First-principles data

With PBEsol+DMFT, we obtain for VHf2Te6 [C2/m, no. 12] a γ of 53.811 mJ/(mol K²).
Calculations on Sr2ScNbO6 [P21/c] with r2SCAN, harmonic yield a r2SCAN first phonon gap ω_top/ω_bottom (no gap = 1) of 1.08, a vibrational zero-point energy at the r²SCAN level of 58.5 meV/atom and a vibrational contribution to the entropy at 298 K using the r²SCAN functional of 222 J/(mol K).
With PBEsol+DMFT, we obtain for Al3CuRu2 [P4/mmm, no. 123] a γ of 4.284 mJ/(mol K²).
With r2SCAN, we obtain for Pr2Ti2O5S2 [I4/mmm] a Cv (T = 50 K) of 35 J/(mol K), a Cv (T = 100 K) of 102 J/(mol K), a Cv (T = 200 K) of 188 J/(mol K), a Cv (T = 298 K) of 226 J/(mol K), a Cv (T = 600 K) of 260 J/(mol K) and a Cv (T = 1000 K) of 268 J/(mol K).
With PBEsol+DMFT at 600 K with a fixed double counting, we obtain for GaCo3V3Ge2 [P-62m, no. 189] (double counting: fixed, bands: pbesol, kelvin: 600) a proportion of states on the magnetic ions at the poorer edge of the DMFT band gap, defined as 0 if the gap is absent or set by a broad band of 0.00 % and an electronic heat capacity coefficient by DMFT of 78.3 mJ/(mol K²).
With r2SCAN, we obtain for Mg23La6S [Fm-3m, no. 225] a hull distance of 0.0 meV/atom, an atomisation energy per atom of 2.48 eV atom⁻¹, a total density of states (TDOS) at EF of 0.72 per eV per atom, a γ_band of 51.0 mJ/(mol K²) and a density of 3.04 g/cm^3.
Calculations on Cu6Pd6Sr [Immm, no. 71] with r2SCAN yield a hull distance of 13 meV/atom, an atomisation energy per atom of 4.06 eV atom⁻¹, a total density of states (TDOS) at EF of 0.30 per eV per atom, a γ_band of 9.2 mJ/(mol K²) and a density of 9.69 g/cm^3.
Calculations on RhNiCaSi2 [I-4m2, no. 119] with r2SCAN yield a hull distance of 34 meV/atom, an atomisation energy per atom of 5.12 eV atom⁻¹, a total density of states (TDOS) at EF of 0.55 per eV per atom, a γ_band of 6.55 mJ/(mol K²) and a density of 5.40 g/cm^3.